According to r²SCAN, Zr$_6$FeCo [Amm2, #38] has a unit cell volume (Z = 2) of 320.5 Å³.
According to GGA-PBEsol, YTi$_2$Mn$_3$ [P4/mmm, #123] has a unit cell volume (Z = 1) of 89.09 Å³ and a volume per atom of 14.85 Å³.
At the HSE06+D3 level, dibismuth tetroxide [C2/c, #15] shows a unit cell volume of 327.4 Å³ and a number of atoms in the cell of 24.
At the r²SCAN level, Zr$_3$O [Cmmm, #65] shows a unit-cell volume (8 atoms) of 142.3 Å³.
According to MACE-MPA-0 (machine-learned potential), ScNi2Al5 [Immm] has a unit cell volume of 250.9 Å³ and a number of atoms in the cell of 16.
At the r²SCAN level, Pt$_7$Al [Fm$\bar{3}$m, #225] shows a cell volume of 481.9 Å³ and a number of atoms in the cell of 32.
According to GGA-PBEsol, GdTh2Fe9 [R3m] has a unit-cell volume (hexagonal axes, 36 atoms) of 533.9 Å³.
At the MACE-MPA-0 (machine-learned potential) level, CuAlTe2 [R-3m] shows a unit cell volume (hexagonal axes, Z = 3) of 272.9 Å³.
At the optB86b-vdW level, HgSnF$_8$ [Cmmm, #65] shows a unit cell volume (20 atoms) of 302.4 Å³ and a volume per atom of 15.12 Å³.
According to r²SCAN, Pa(SO$_4$)$_2$Cl [P$\bar{3}$m1, #164] has a volume of the unit cell (Z = 1) of 173.6 Å³.
At the r²SCAN level, Y$_4$Ga$_2$Te [I$\bar{4}$2d, #122] shows a unit cell volume of 737.5 Å³ and a number of atoms in the cell of 28.
At the r²SCAN level, CsRbLi$_2$Hg$_2$Se$_4$ [Cmm2, #35] shows a unit cell volume of 599.1 Å³ and a number of formula units Z of 2.
At the SevenNet-0 (machine-learned potential) level, Li$_{14}$MnCuO$_9$ [P3, #143] shows a unit cell volume (Z = 1) of 239.0 Å³.
According to r²SCAN, K$_2$ScSbTe$_3$S [Pm, #6] has a unit-cell volume (8 atoms) of 256.5 Å³ and a volume per atom of 32.07 Å³.
According to r²SCAN, Sc$_4$IrPt$_6$Ga$_6$ [Im$\bar{3}$m, #229] has a conventional cell volume (Z = 2) of 555.2 Å³.
At the PBE+D3(BJ) level, ordered Hf$_{0.5}$Zr$_{0.375}$Ti$_{0.125}$S$_2$ [P$\bar{3}$m1, #164] shows a cell volume V of 511.7 Å³ and a number of atoms in the cell of 24.